Computed values

Crystal, Space group, System, Theory, Maximum distance from Mn to its first-shell neighbors [Å], Strain along the (100) plane normal [%]
MnCo2Pt8, "C2/m, no. 12", (100) plane strained biaxially by -1%, PBEsol, 2.752, 1.177